Calculated properties

crystal	symmetry	theory	remark	site-resolved spin magnetic moment of Cr [μB]	expt.
K3Cr2P3S12	P21/c	optB88-vdW	it relaxed far from the starting structure	2.64	-
Cr2O3	R-3c	SCAN	-	2.33	ordered moment = 2.76 μB (corundum, for Cr)